Computed values

Within DFT (r2SCAN), SnHfRh2 (Fm-3m) is found to have a density of 12.43 g/cm³, an energy above competing phases of 36 meV/atom, a cohesive energy of 5.93 eV/atom and a states at Fermi level of 0.75 per eV per atom.
Ni3Ta (P4/mmm) (without spin polarization) was studied in DFT (r2SCAN), where its density equals 12.32 g/cm³, its cohesive energy equals 5.80 eV/atom and its states at Fermi level equals 0.21 per eV per atom.
SbIO6 (R3) was studied in r2SCAN+rVV10, where its density equals 5.20 g/cm³, its energy above competing phases equals 101 meV/atom and its cohesive energy equals 3.36 eV/atom.
Within DFT (r2SCAN), IrOs2LuB2 (Cmmm) (without spin polarization) is found to have a density of 16.23 g/cm³, a cohesive energy of 7.18 eV/atom and a states at Fermi level of 0.56 per eV per atom.
GaNiLa (P-62m) was studied in DFT (r2SCAN), where its density equals 7.53 g/cm³, its energy above competing phases equals 64 meV/atom, its cohesive energy equals 4.36 eV/atom and its states at Fermi level equals 0.76 per eV per atom.
U2Ca4O9 (P-3c1) was studied in DFT (r2SCAN), where its density equals 5.81 g/cm³, its energy above competing phases equals 20 meV/atom and its cohesive energy equals 6.44 eV/atom.
CaBaAsF (P4/nmm) was studied in DFT (r2SCAN), where its density equals 4.21 g/cm³, its energy above competing phases equals 71 meV/atom and its cohesive energy equals 4.35 eV/atom.
Experimentally, RbMnO4 (Pnma) has a density of 3.24 g/cm³. Within DFT (r2SCAN), RbMnO4 (I41/a) is found to have a density of 3.28 g/cm³, an energy above competing phases of 19 meV/atom and a cohesive energy of 4.12 eV/atom.